First-principles data

- VSiP (space group C2/m): r²SCAN cell volume per atom 12.2 Å³ per atom